Computed values

[DFT-r2SCAN] zinc cyanamide (R-3m): crystallographic density Dx = 4.13 g/cm3, E_compound − E_competing phases = 52 meV/atom, cohesion energy = 4.76 eV atom⁻¹
[DFT-r2SCAN] RhNaKH5 (Ama2): crystallographic density Dx = 2.53 g/cm3, E_compound − E_competing phases = 16 meV/atom, cohesion energy = 2.75 eV atom⁻¹
[DFT-PBEsol] NaLaMnH7 (P-421m): crystallographic density Dx = 3.79 g/cm3
[DFT-r2SCAN] NaCa2N (P-3m1): crystallographic density Dx = 1.81 g/cm3, cohesion energy = 3.18 eV atom⁻¹, DOS at the Fermi level = 0.314 per eV per atom
[DFT-r2SCAN] Cu13La2Ba2 (R-3m): crystallographic density Dx = 6.07 g/cm3, E_compound − E_competing phases = 52 meV/atom, cohesion energy = 3.74 eV atom⁻¹
[r2SCAN+rVV10] TcOCl2 (Immm): crystallographic density Dx = 4.15 g/cm3, E_compound − E_competing phases = 78 meV/atom, cohesion energy = 4.25 eV atom⁻¹, DOS at the Fermi level = 0.48 per eV per atom
[DFT-r2SCAN] Hg3Pd2Na3 (I-42d): crystallographic density Dx = 9.20 g/cm3, cohesion energy = 1.83 eV atom⁻¹, DOS at the Fermi level = 0.33 per eV per atom
[r2SCAN+rVV10] AlCsGeTe3 (Cmcm): crystallographic density Dx = 4.92 g/cm3, E_compound − E_competing phases = 42 meV/atom, cohesion energy = 3.33 eV atom⁻¹
[DFT-PBE] OsFePb2O6 (I4mm): crystallographic density Dx = 9.30 g/cm3, E_compound − E_competing phases = 45 meV/atom, cohesion energy = 4.88 eV atom⁻¹
[DFT-PBEsol] MgCNi3 (Pm-3m), -3% (001) biaxial strain: crystallographic density Dx = 6.842 g/cm3, nearest-neighbor distance averaged over all atoms = 2.000 angstrom, shortest center-to-vertex distance in the C coordination polyhedron = 1.829 angstrom, maximum first-shell bond length around carbon = 1.925 angstrom, perpendicular strain ε⊥ along the (001) normal = 2.083 %
[r2SCAN+U] Re3FeO12 (I213): crystallographic density Dx = 2.85 g/cm3, E_compound − E_competing phases = 21 meV/atom
[DFT-r2SCAN] Fe2CsAs2 (I4/mmm): crystallographic density Dx = 5.39 g/cm3, E_compound − E_competing phases = -85 meV/atom, cohesion energy = 3.56 eV atom⁻¹